When Nb6MoPt [Pm-3] is calculated with r2SCAN, the formation energy relative to the convex hull is 42 meV per atom, the energy of cohesion is 6.48 eV/atom, the total density of states (TDOS) at EF is 1.00 per eV per atom, the bare electronic specific heat coefficient γ is 18.88 mJ/(mol K²), the mass per unit volume is 10.08 g/cm3 and the formation enthalpy with spin-orbit coupling is -0.247 eV/atom.